At the DFT-r2SCAN level, LaIrPtSi$_2$ (space group P4/nmm) shows an energy above hull of 0.0 meV/atom, a cohesive energy of 6.40 eV/atom, a states at Fermi level of 0.31 per eV per atom, an unenhanced Sommerfeld coefficient of 3.65 mJ/(mol K²), a density of 10.83 g/cm³ and a formation energy with spin-orbit coupling of -1.179 eV/atom.